According to r²SCAN+U, V<sub>4</sub>SrO<sub>10</sub> in P-1, No. 2 has a cell volume (Z = 2) of 385.5 Å³ and a volume per atom of 12.85 Å³.